First-principles data

compound, symmetry, case, theory, ΔEf [eV]
monoclinic TaVO4, P2/c, "Va_{V}[0] defect, V-rich", r2SCAN+U, 5.7